Calculated properties

[Meep, on r2SCAN+U with the gap of HSE06] Cu8Co7AlO16 (space group R-3m): 248 nm extinction ratio as a wire-grid polarizer = 48.3 dB, transmission of the wire grid at 248 nm = 40 %
[Meep, on PBEsol] La3Sb2Te (space group Immm), gap: HSE06, wavelength: 248, period: 100, width: 30, height: 150: 248 nm extinction ratio as a wire-grid polarizer = 33.8 dB, transmission of the wire grid at 248 nm = 45 %
[Meep, on r2SCAN] Cr2Ga (space group I4/mmm): 248 nm extinction ratio as a wire-grid polarizer = 29.8 dB, transmission of the wire grid at 248 nm = 46 %